## La$_{3}$InSe$_{6}$ [Cmc2$_{1}$]
r2SCAN+rVV10 results
CBM effective mass: 0.97 m_0